According to r2SCAN+U+rVV10, Rb2NiBr6 (Fm-3m) has a volume magnetization μ_0M of 0.001 T and an electron spin polarisation at ε_F of 65 %.